DFT results

When Au2 Se4 Si1 Sr1 [I222, orthorhombic] is calculated with r2SCAN+rVV10, the E_hull is 49 meV atom⁻¹, the cohesive energy is 3.92 eV per atom, the ρ_calc is 6.62 g/cc and the E_form (SOC) is -0.761 eV per atom.
When Cu1 S2 Se1 Sr1 Y1 [Cmcm, orthorhombic] is calculated with r2SCAN, the E_hull is 16 meV atom⁻¹, the cohesive energy is 4.93 eV per atom and the ρ_calc is 4.58 g/cc.
When cesium copper chromium fluoride (Cs2Cu3CrF12) [R-3m, rhombohedral] is calculated with r2SCAN+U, the E_hull is 0.0 meV atom⁻¹ and the ρ_calc is 4.35 g/cc.
Experimentally, PbCu(SO4)(OH)2 (P21/m) has a density of 5.4 g/cm³ (linarite, specific gravity). When PbCu(SO4)(OH)2 [P21/m] is calculated with r2SCAN+U+rVV10, the E_hull is 0.0 meV atom⁻¹, the ρ_calc is 5.44 g/cc and the E_form (SOC) is -1.329 eV per atom.
When Br6 K2 Te1 [P4/mnc, tetragonal] is calculated with r2SCAN+rVV10, the E_hull is 8 meV atom⁻¹, the cohesive energy is 2.62 eV per atom, the ρ_calc is 3.85 g/cc and the E_form (SOC) is -1.139 eV per atom.
We ran r2SCAN+U+rVV10 on cesium molybdenum chloride (Cs3Mo2Cl9) [P6_3/mmc, hexagonal] and found that its E_hull is 0.0 meV atom⁻¹ and its ρ_calc is 3.70 g/cc.
When Rb6OI2Cl2 [C2/m] is calculated with r2SCAN+rVV10, the E_hull is 56 meV atom⁻¹, the cohesive energy is 2.94 eV per atom, the ρ_calc is 3.14 g/cc and the E_form (SOC) is -1.721 eV per atom.
When radium lanthanum palladium oxide (RaLa2PdO5) [P4/mbm, tetragonal] is calculated with r2SCAN, the E_hull is 0.0 meV atom⁻¹, the cohesive energy is 5.94 eV per atom, the ρ_calc is 7.99 g/cc and the E_form (SOC) is -2.867 eV per atom.
When NdPaSe4 [C2/m] is calculated with r2SCAN+rVV10 (remark: 4f levels left out), the E_hull is 62 meV atom⁻¹ and the ρ_calc is 6.09 g/cc.
We ran r2SCAN+U on magnesium iron aluminum oxide (Mg30FeAlO32) [P4/mmm, tetragonal] and found that its E_hull is 40 meV atom⁻¹ and its ρ_calc is 3.70 g/cc.
We ran r2SCAN on Al1 B1 H5 N1 O9 P2 [P2_1/c, monoclinic] and found that its E_hull is 0.0 meV atom⁻¹, its cohesive energy is 5.06 eV per atom and its ρ_calc is 2.46 g/cc.
We ran r2SCAN on La2 O9 Se3 [Pnma, orthorhombic] and found that its E_hull is 0.0 meV atom⁻¹, its cohesive energy is 4.97 eV per atom and its ρ_calc is 5.07 g/cc.
We ran r2SCAN+U on bismuth nickel hafnium oxide (Bi2NiHfO6) [P2_1/c, monoclinic] and found that its E_hull is 67 meV atom⁻¹, its ρ_calc is 9.74 g/cc and its E_form (SOC) is -1.938 eV per atom.
When europium aluminum hydride (Eu2AlH7) [C2/c, monoclinic] is calculated with r2SCAN, the E_hull is 0.0 meV atom⁻¹, the cohesive energy is 2.94 eV per atom and the ρ_calc is 5.05 g/cc.
When Cd2 Cl1 Sb1 [I-42d, tetragonal] is calculated with r2SCAN+rVV10, the E_hull is 103 meV atom⁻¹, the cohesive energy is 2.17 eV per atom, the ρ_calc is 4.96 g/cc and the E_form (SOC) is -0.472 eV per atom.
We ran r2SCAN on TlCaRhF6 [Imma] and found that its E_hull is 65 meV atom⁻¹, its cohesive energy is 4.27 eV per atom, its ρ_calc is 4.73 g/cc and its E_form (SOC) is -2.595 eV per atom.
We ran r2SCAN on Fe2 O1 Ra1 S2 [Pmmn, orthorhombic] and found that its E_hull is 41 meV atom⁻¹, its cohesive energy is 4.70 eV per atom, its ρ_calc is 5.38 g/cc and its E_form (SOC) is -1.440 eV per atom.
We ran r2SCAN+rVV10 on barium silver plutonium telluride (BaAgPuTe3) [Cmcm, orthorhombic] and found that its E_hull is 0.0 meV atom⁻¹, its cohesive energy is 4.15 eV per atom, its ρ_calc is 7.35 g/cc and its E_form (SOC) is -1.355 eV per atom.
When C3 N6 Y2 [R-3c, rhombohedral] is calculated with r2SCAN, the E_hull is 7 meV atom⁻¹, the cohesive energy is 6.37 eV per atom and the ρ_calc is 2.77 g/cc.
When potassium palladium telluride (K2Pd3Te4) [Fmmm, orthorhombic] is calculated with r2SCAN+rVV10, the E_hull is 7 meV atom⁻¹, the cohesive energy is 3.47 eV per atom, the ρ_calc is 5.75 g/cc and the E_form (SOC) is -0.667 eV per atom.
When As1 Cl3 [P2_12_12_1, orthorhombic] is calculated with r2SCAN+rVV10, the E_hull is 0.0 meV atom⁻¹, the cohesive energy is 2.65 eV per atom and the ρ_calc is 2.75 g/cc.
We ran r2SCAN on strontium lanthanum copper sulfide (SrLaCuS3) [Cmcm, orthorhombic] and found that its E_hull is 33 meV atom⁻¹, its cohesive energy is 5.03 eV per atom and its ρ_calc is 4.49 g/cc.
When TlCuNpTe3 [Cmcm] is calculated with r2SCAN+rVV10, the E_hull is 7 meV atom⁻¹, the cohesive energy is 3.86 eV per atom, the ρ_calc is 8.05 g/cc and the E_form (SOC) is -0.676 eV per atom.
When RbMnH3 [P63/mmc] is calculated with r2SCAN, the E_hull is 21 meV atom⁻¹, the cohesive energy is 2.37 eV per atom and the ρ_calc is 2.91 g/cc.